Simulation summary

DFT-HSE06 gives F at the S position in orthorhombic BiPS₄ in #73 (on the 16f position with (x, y, z) = (0.1, 0.11, 0.5)) (remark: further charges may be stable) a (-1/+1) thermodynamic transition level above the valence band edge of 2.19 eV and a (-1/+1) thermodynamic transition level below the conduction band edge of 0.10 eV.
r²SCAN with HSE06 band edges gives a missing Au atom in triclinic Au₃ScO₆ in #2 (Wyck. 1e, frac. coords [0.5, 0.5, 0]) (remark: further charges may be stable) a (-1/+1) thermodynamic transition level above the valence band edge of 1.02 eV, a (-1/+1) thermodynamic transition level below the conduction band edge of 1.52 eV, a (-3/-1) thermodynamic transition level above the valence band edge of 1.53 eV and a (-3/-1) thermodynamic transition level below the conduction band edge of 1.01 eV.